DFT results

formula	symmetry	case	method	result
monoclinic Li2Sc2ZrSe6	C2/m	-	r2SCAN meta-GGA	energy separation between the two highest valence bands 0.00 eV
monoclinic La2Nb2C3	P21/m	-	r2SCAN meta-GGA	magnetic moment 0.00 μB per atom
cubic Ba6HfO8	Fm-3m	n-type carriers	r²SCAN+SOC	absolute Seebeck coefficient S(T = 600 K) at doping level N = 1e+18 cm⁻³ -528 μV/K; absolute Seebeck coefficient S(T = 600 K) at doping level N = 1e+19 cm⁻³ -332 μV/K; absolute Seebeck coefficient S(T = 600 K) at doping level N = 1e+20 cm⁻³ -156 μV/K; absolute Seebeck coefficient S(T = 600 K) at doping level N = 1e+21 cm⁻³ -90 μV/K
orthorhombic Fe3Ir3Co8	Cmmm	+3% uniaxial deformation along [010], cell otherwise fixed	DFT (PBEsol)	mean nearest-neighbor separation 2.484 angstrom; shortest Ir nearest-neighbour distance 2.536 angstrom; maximum distance from Ir to its first-shell neighbors 2.675 angstrom